Computed values

KS5Sb3 in P21/c by r²SCAN+rVV10 => magnetic moment per formula unit 0.00 μB
Ca2CoO6Zn in C2/m by HSE06 (remark: another spin order may be lower) => magnetic moment 3.0 μB/formula unit
Ba8Hf7O24Pt in P-3m1 by r²SCAN+rVV10 => net magnetic moment 0.00 μB/formula unit
CoGeMnNi in F-43m by rVV10 => net magnetic moment 4.80 μB per formula unit